Crystal; Space group; Case; Method; Remark; Result
Hf2GaC; R-3m; uniaxial ε_[11-20] = +1.5%, ε⊥ = 0; PBEsol; -; lowest zone-center optical phonon frequency (negative if imaginary) 114.5 cm^-1
GeAs2O7; P-1; -; r2SCAN; -; "bulk/shear modulus ratio 1.82; speed of sound (longitudinal) 5.44 km s⁻¹; transverse speed of sound 3.06 km s⁻¹; mean sound velocity vm 3.41 km s⁻¹; ΘD 432 K; lower limit of lattice thermal conductivity 1.2 W/m-K"
Ge2S5; P-1; -; r2SCAN+SOC; -; "magnitude of the valence-band spin splitting 0.00 meV; VB spin-splitting coefficient α 0.00 eV Å; conduction-electron spin splitting 0.00 meV; linear spin-splitting coefficient of the conduction band 0.00 eV Å"
CrTaMoO6; C2/c; -; r2SCAN+U; -; "pressure coefficient of the band gap dE_g/dP -1.3 meV/GPa; computed bandgap volume deformation potential αV 0.29 eV; computed dE_g^dir/d ln V 0.21 eV; slope of ln(magnetic moment) vs. ln(volume) 0.22; bulk modulus under hydrostatic loading 226 GPa"
SbOSe; C2; -; r2SCAN+rVV10; -; "magnitude of CQ(O) 5.26 MHz; highest O NQR frequency 1.46 MHz; EFG Vzz (Se) 48.6 ×10²¹ V/m²; Se-site field-gradient asymmetry parameter 0.61"
AlH3; R-3c; electrons; r2SCAN+SOC; -; "thermoelectric power (TEP) at 900 K with doping of 1e+18 per cubic centimetre -504 μV K⁻¹; thermoelectric power (TEP) at 900 K with doping of 1e+19 per cubic centimetre -308 μV K⁻¹; thermoelectric power (TEP) at 900 K with doping of 1e+20 per cubic centimetre -133 μV K⁻¹"
NdAuPb; P63/mmc; -; r2SCAN; -; "Im ε_inter at ħω = 0.5 eV 35; Im ε_inter at ħω = 0.75 eV 62; Im ε_inter at ħω = 1 eV 38; Im ε_inter at ħω = 1.25 eV 30; Im ε_inter at ħω = 1.5 eV 28; Im ε_inter at ħω = 2 eV 17"
Fe3Ge2; R-3m; -; r2SCAN; -; enthalpy of formation -0.04 eV/atom
Nb3Pd2; I4/mmm; +3% equibiaxial strain in (001); HSE06; -; computed bandgap energy 0.00 eV
LaSc2Rh; P4/mmm; -; r2SCAN; -; enthalpy of formation -0.48 eV/atom
VCo2Ni; R-3m; -; r2SCAN; -; magnetization M 0.28 μ_B/atom
Ir2MnGa; P4/mmm; -; r2SCAN; -; "orbital-resolved DOS at EF for Ir 5d (eV⁻¹ per Ir atom) 0.57; orbital-resolved DOS at EF for Mn 3d (eV⁻¹ per Mn atom) 0.34; orbital-resolved DOS at EF for Ga 4s (eV⁻¹ per Ga atom) 0.008; orbital-resolved DOS at EF for Ga 4p (eV⁻¹ per Ga atom) 0.099"
Zn2InGaO5; P63/mmc; n-type carriers; HSE06+SOC; -; "thermoelectric power (TEP) at 600 K with doping of 1e+18 per cubic centimetre -410 μV K⁻¹; thermoelectric power (TEP) at 600 K with doping of 1e+19 per cubic centimetre -222 μV K⁻¹; thermoelectric power (TEP) at 600 K with doping of 1e+20 per cubic centimetre -78 μV K⁻¹"
C14H12BBrN2O2; C2/m; -; r2SCAN+rVV10; -; "⟨q_Bader⟩(C) 0.10 e; ⟨q_Bader⟩(H) 0.17 e; ⟨q_Bader⟩(B) 2.30 e; ⟨q_Bader⟩(O) -1.47 e; ⟨q_Bader⟩(N) -1.32 e; ⟨q_Bader⟩(Br) -0.11 e"
TaPt; Cmcm; -3% equibiaxial strain in (010); PBEsol; without LO-TO splitting; highest Γ-point phonon frequency 216 cm^-1
Y2NbVO8; I-4m2; -; r2SCAN; -; electron effective mass 1.47 mₑ
CuAu-ordered GaAlN2; -; shear strain of +1.12% between the [100] and [001] directions; HSEsol; -; computed bandgap energy 4.11 eV
Ta3S5; P1; -; r2SCAN; -; cohesive energy Ec including the spin-orbit interaction 5.89 eV/atom
YAlSe3; Cmc21; -; r2SCAN+rVV10; -; "electron occupation of the 4d subshell per yttrium atom 1.7; electron occupation of the 3p subshell per aluminum atom 1.6; electron occupation of the 4p subshell per selenium atom 4.7; occupied Se 4p band centre relative to the VBM -1.81 eV"
Sr7Ru4O19; C2/m; -; HSE06; -; computed bandgap energy 0.50 eV
Y3Pt4Sn4; Immm; -; r2SCAN; -; "colour parameter L* 74; CIELAB a* -1; yellowness (b*) 5; C*ab 5"
Li4CeCu3F12; Im-3; -; r2SCAN+U; -; "distance between the nearest copper and fluorine atoms 1.97 Å; distance between the nearest lithium and fluorine atoms 1.97 Å; distance between the nearest cerium and fluorine atoms 2.56 Å"
C6H14Cl2N2O2Zn; P-1; -; r2SCAN+rVV10; -; "EFG Vzz (Zn) -1.93 ×10²¹ V/m²; Zn-site field-gradient asymmetry parameter 0.89; magnitude of CQ(Zn) 5.69 MHz; highest Zn NQR frequency 1.53 MHz"
Al3Sc(111) on Al2O3(01−12) (corundum structure); -; -; r2SCAN+rVV10 with HSE06 band edges; -; electron barrier height 3.38 eV